Q: What does r2SCAN with HSE06 band edges give for the calcium monosilicide/β-Ga2O3 (001) interface (remark: this method failed its lab check)?
A: The electron barrier is 0.06 eV and the hole barrier is 4.13 eV.

Q: What does r2SCAN with HSE06 band edges give for the rhenium/aluminum antimonide (001) interface (remark: this method failed a lab check: a barrier's change between two contacts on one III–V crystal; this method failed a lab check: a barrier's change between two nitrides or other such compounds on Si or Ge)?
A: The electron barrier is 1.01 eV and the hole barrier is 0.56 eV.

Task: estimate the r2SCAN with HSE06 band edges result for the manganese monoboride/β-Ga2O3 (001) interface (remark: this method failed its lab check).
Answer: electron barrier 0.28 eV and hole barrier 3.91 eV

Task: estimate the r2SCAN+rVV10 with HSE06 band edges result for Pm-3m LaMg(100) on P-31m BaSb2O6(10-11) (remark: this method failed a lab check: a barrier's change between two metals on one substrate).
Answer: electron barrier 0.563 eV and hole barrier 4.30 eV

Q: What does r2SCAN with HSE06 band edges give for the ScGa/zinc oxide (10-10) interface (remark: this method failed its lab check)?
A: The electron barrier is -0.45 eV and the hole barrier is 2.95 eV.

Task: estimate the r2SCAN+rVV10 with HSE06 band edges result for the MgAg (110)/tetragonal barium titanate (110) contact (remark: this method failed a lab check: a barrier's change between two metals on one substrate).
Answer: electron barrier 0.04 eV and hole barrier 3.25 eV

Q: What does r2SCAN with HSE06 band edges give for the indium/boron phosphide (110) interface (remark: this method failed a lab check: a barrier's change between two contacts on one III–V crystal; this method failed a lab check: a barrier's change between two nitrides or other such compounds on Si or Ge)?
A: The electron barrier is 1.45 eV and the hole barrier is 0.498 eV.

Task: estimate the r2SCAN+rVV10 with HSE06 band edges result for P213 CoSi(111) on Cmc21 ZrGeTe4(010) (remark: this method failed a lab check: a barrier's change between two metals on one substrate).
Answer: electron barrier 0.33 eV and hole barrier 0.31 eV